Computed values

When Ag₂Cr₃TaS₈ (silver chromium tantalum sulfide) in P1 is calculated with r²SCAN, the band centre from the valence band top (filled shells, S 3p) is -3.06 eV.

We ran r2SCAN+rVV10 on LaSrAsS in R3m and found that its band centre from the valence band top (filled shells, As 4p) is -0.81 eV, its electrons per atom (filled shells, S 3p) is 5.1 and its band centre from the valence band top (filled shells, S 3p) is -2.71 eV.

When AgGa2AsSe2 in I-4m2 is calculated with r2SCAN+rVV10, the band centre from the valence band top (filled shells, As 4s) is -11.27 eV, the electrons per atom (filled shells, As 4p) is 3.7, the band centre from the valence band top (filled shells, As 4p) is -3.41 eV, the electrons per atom (filled shells, Se 4p) is 4.6 and the band centre from the valence band top (filled shells, Se 4p) is -3.24 eV.

When LaAgSnSe₃ (lanthanum silver tin selenide) in Pnma is calculated with r2SCAN+rVV10, the band centre from the valence band top (filled shells, Sn 5s) is -5.98 eV, the electrons per atom (filled shells, Sn 5p) is 1.7, the electrons per atom (filled shells, Se 4p) is 4.7 and the band centre from the valence band top (filled shells, Se 4p) is -2.64 eV.

When RbLuHgTe₃ (rubidium lutetium mercury telluride) in Cmcm is calculated with r2SCAN+rVV10, the band centre from the valence band top (filled shells, Hg 5d) is -7.29 eV, the electrons per atom (filled shells, Te 5s) is 1.8, the band centre from the valence band top (filled shells, Te 5s) is -10.88 eV, the electrons per atom (filled shells, Te 5p) is 4.8 and the band centre from the valence band top (filled shells, Te 5p) is -2.13 eV.

When Ra₃ThTe₇ (radium thorium telluride) in Imm2 is calculated with r2SCAN+rVV10, the band centre from the valence band top (filled shells, Te 5p) is -1.65 eV.

We ran r2SCAN+rVV10 on Ga₂ZnTe₃S in P1 and found that its band centre from the valence band top (filled shells, Te 5s) is -10.86 eV, its electrons per atom (filled shells, Te 5p) is 4.4, its band centre from the valence band top (filled shells, Te 5p) is -2.33 eV, its electrons per atom (filled shells, S 3p) is 4.7 and its band centre from the valence band top (filled shells, S 3p) is -3.31 eV.

We ran r2SCAN+rVV10 on Sr₂SiTe₂S₂ in P2₁/m and found that its band centre from the valence band top (filled shells, S 3p) is -3.14 eV.

We ran r2SCAN+rVV10 on Ba4ZrAs4 in P42/nmc and found that its band centre from the valence band top (filled shells, As 4p) is -1.27 eV.

When NbTeS4 in P-1 is calculated with r2SCAN+rVV10, the band centre from the valence band top (filled shells, S 3p) is -3.67 eV.

We ran r2SCAN+rVV10 on CuAlTe₂ (copper aluminum telluride) in I-42d and found that its band centre from the valence band top (filled shells, Te 5p) is -3.36 eV.

When Cs2GeI2Br4 in I4/mmm is calculated with r2SCAN+rVV10, the band centre from the valence band top (filled shells, I 5p) is -1.21 eV, the electrons per atom (filled shells, Br 4p) is 5.4 and the band centre from the valence band top (filled shells, Br 4p) is -1.89 eV.

We ran r2SCAN+rVV10 on Rb₃BiSe₃ (rubidium bismuth selenide) in P2₁3 and found that its band centre from the valence band top (filled shells, Se 4p) is -0.83 eV.

When K₂Pd₃NpS₆ (potassium palladium neptunium sulfide) in Fmmm is calculated with r²SCAN, the band centre from the valence band top (filled shells, Np 5f) is -0.70 eV, the electrons per atom (filled shells, S 3p) is 4.6 and the band centre from the valence band top (filled shells, S 3p) is -2.54 eV.

We ran r2SCAN+rVV10 on Pb₃SI₃Br in P2₁/m and found that its band centre from the valence band top (filled shells, I 5p) is -1.69 eV, its electrons per atom (filled shells, Br 4p) is 5.4 and its band centre from the valence band top (filled shells, Br 4p) is -2.27 eV.

When K4NiP2S8 in P-1 is calculated with r2SCAN+rVV10, the band centre from the valence band top (filled shells, S 3p) is -2.74 eV.

We ran r2SCAN+rVV10 on VYSe₂S₂ in P-1 and found that its band centre from the valence band top (filled shells, S 3p) is -2.54 eV.

When Hg₂CsS₂Cl in Pmmn is calculated with r2SCAN+rVV10, the band centre from the valence band top (filled shells, Cl 3p) is -1.05 eV.

When MnRb₂Po₂S₆ in P6₃/mcm is calculated with r2SCAN+rVV10, the band centre from the valence band top (filled shells, S 3p) is -2.50 eV.

We ran r²SCAN on GaMo4Se4S4 in F-43m and found that its band centre from the valence band top (filled shells, Se 4p) is -3.16 eV, its electrons per atom (filled shells, S 3p) is 4.2 and its band centre from the valence band top (filled shells, S 3p) is -3.80 eV.

We ran r2SCAN+rVV10 on Pb₃I₄Br₂ in R-3m and found that its band centre from the valence band top (filled shells, Br 4p) is -2.12 eV.

We ran r2SCAN+rVV10 on K₂SrGaBr₅ (potassium strontium gallium bromide) in Cmc2₁ and found that its band centre from the valence band top (filled shells, Br 4p) is -2.51 eV.

When Rb₂BiScTe₄ (rubidium bismuth scandium telluride) in P2/m is calculated with r2SCAN+rVV10, the band centre from the valence band top (filled shells, Sc 3d) is -1.58 eV, the electrons per atom (filled shells, Te 5s) is 1.8, the band centre from the valence band top (filled shells, Te 5s) is -10.04 eV, the electrons per atom (filled shells, Te 5p) is 4.8 and the band centre from the valence band top (filled shells, Te 5p) is -1.55 eV.

We ran r²SCAN on La3CoInS7 in P63 and found that its band centre from the valence band top (filled shells, In 5s) is -6.55 eV, its electrons per atom (filled shells, In 5p) is 1.6, its electrons per atom (filled shells, S 3p) is 4.7 and its band centre from the valence band top (filled shells, S 3p) is -2.20 eV.